Calculated properties

Q: What does r2SCAN+rVV10 give for nevskite (bismuth monoselenide)?
A: The DOS at EF with SOC is 0.05 per eV per atom.